DFT results

According to r²SCAN, ScTiSb (space group P4/nmm) has a net moment of 0.0 μB/atom.
At the HSE06 level, W2Mo2SeTe7 (space group P3m1) shows a calculated smallest direct gap of 0.920 eV.
According to r²SCAN, SrMg5Ge3 (space group Cmcm) has an interband onset of 0.92 eV, a sunlight absorbed by an opaque piece of 49 %, a daylight through a 10 nm film of 14 %, a width of hyperbolic range of 0.00 eV and a mean interband ε2 from 800 to 2500 nm of 3.8.
According to r2SCAN+rVV10, Fr2LiEuAt6 (space group Fm-3m) has an energy of formation of -1.3 eV/atom.
At the r²SCAN level, Ta2NiGa3 (space group P63/mmc) shows a states at the Fermi level per eV per atom of its element (Ta 5d) of 0.55, a states at the Fermi level per eV per atom of its element (Ni 3d) of 0.47, a states at the Fermi level per eV per atom of its element (Ga 4s) of 0.007 and a states at the Fermi level per eV per atom of its element (Ga 4p) of 0.088.
At the r²SCAN level, the Ca-Ir-Sn compound CaIrSn (space group P-62m) shows a states at the Fermi level of 0.48 per eV per atom.
According to r2SCAN+U, copper nickel oxide (Cu2NiO3) (space group Pmmn) has a quadrupole coupling size (Ni) of 15.7 MHz and a highest NQR line (Ni) of 7.89 MHz.
According to r²SCAN, strontium zinc oxide (SrZnO2) (space group P3121) has an electrons per atom (filled shells, Zn 3d) of 9.9, a band centre from the valence band top (filled shells, Zn 3d) of -4.58 eV, an electrons per atom (filled shells, O 2p) of 5.4 and a band centre from the valence band top (filled shells, O 2p) of -1.82 eV.
According to PBEsol, the (11-20) facet of Li-Ba-Sr-Bi compound Li2BaSrBi2 (space group P-3m1) (9.9 Å film) has a surface electron affinity of 2.7 eV.
At the r²SCAN level, Li2HgIn2S5 (space group Cm) shows an energy of formation of -0.9 eV/atom.
According to r²SCAN, strontium tin germanide (Sr4Sn5Ge2) (space group P2/m) has a wavelength (dip in reflectance) of 560 nm and a reflectance (dip in reflectance) of 46 %.
According to r²SCAN, niobium ruthenium silicide (NbRu5Si4) (space group P4/mmm) has a plasma frequency of 5.38 eV, a rms Fermi velocity of 6.40 ×10⁵ m/s, a resistivity times mean free path of 11.8 ×10⁻¹⁶ Ω m², a lowest plasma frequency of 3.72 eV, a highest plasma frequency of 6.04 eV and a resistivity times mean free path along best axis of 9.21 ×10⁻¹⁶ Ω m².
According to r2SCAN with HSE06 band edges, antisite Zr on the Si sublattice (Zr_Si) in CaZrSi2O7 (space group C2) (in the growth that favours it most) has a formation energy with Fermi level at valence band top (charge -3) of 20.33 eV and a formation energy with Fermi level at valence band top (charge -4) of 27.59 eV.
At the r²SCAN level, NdCoSi (space group P4/nmm) shows a wavelength (dip in reflectance) of 450 nm and a reflectance (dip in reflectance) of 37 %.
At the r²SCAN level, the (201) facet of Ta-Nb-Al compound TaNb6Al (space group Pm-3) shows a surface energy of 2.5 J/m2.
At the r²SCAN level, NiCu4Zn4 (space group I4/mmm) shows an absorption of a small sphere in water (400 to 700 nm) of 19 μm²/μm³ and an absorption of a small sphere in water (700 to 1350 nm) of 3.1 μm²/μm³.